Computed values

Task: estimate the PBEsol result for Pd4Ni4PtFeV2 (P1).
Answer: calculated band gap 0.00 eV

Q: What does r2SCAN+rVV10 with HSE06 band edges give for the point defect Al_Mg in Cd4MgS5 (R3m) (in the growth limit that most favours this defect)?
A: The formation energy with Fermi level at valence band top (charge +1) is -1.72 eV and the formation energy with Fermi level at valence band top (charge 0) is 0.63 eV.

Task: estimate the r2SCAN result for AlGa2InS4 (P3m1).
Answer: volume 23.7 Å³ per atom

Q: What does r2SCAN give for Cu2Co2MoTi3 (P4mm)?
A: The formation energy is -0.06 eV per atom.

Task: estimate the r2SCAN result for the (010) surface of MnFe2Ga (Immm) (10.0 Å film).
Answer: work function 4.33 eV

Task: estimate the LDA result for ZnIrTiMg (F-43m).
Answer: formation energy -0.46 eV per atom

Task: estimate the r2SCAN result for Ce2SrRaO6 (P2_1/m).
Answer: energy above hull 34 meV/atom, cohesive energy 6.20 eV/atom, density 6.77 g/cm³ and formation energy with spin-orbit coupling -3.379 eV/atom

Task: estimate the PET-MAD-S 1.6 (machine-learned potential) result for In2ZnLa3 (P4/mmm).
Answer: lowest optical phonon at the zone centre (negative if imaginary) 45.48 cm⁻¹

Task: estimate the HSE06 + SOC result for electrons as charge carriers in BeCs2F4 (Pnma).
Answer: Seebeck coefficient at 300 K (doping 1e+18 per cm³) -392 μV/K, Seebeck coefficient at 300 K (doping 1e+19 per cm³) -202 μV/K and Seebeck coefficient at 300 K (doping 1e+20 per cm³) -62 μV/K

Q: What does r2SCAN give for ScAuGe (F-43m) (+1.6% uniaxial strain along [111], other dimensions held)?
A: The mean distance to the nearest neighbour is 2.709 Å, the shortest distance from Sc to its first shell of neighbours is 2.713 Å and the longest distance from Sc to its first shell of neighbours is 2.724 Å.

Q: What does r2SCAN + SOC give for InFeNa2O4 (P2/m)?
A: The magnetic anisotropy constant is 0.18 MJ/m³.

Task: estimate the r2SCAN shifted to the HSE06 gap result for BaAuSe2O6 (C2/c).
Answer: refractive index at 589 nm (at 20° from a) 1.77, refractive index at 589 nm (at 22° from c) 1.98 and refractive index at 589 nm (along b) 2.75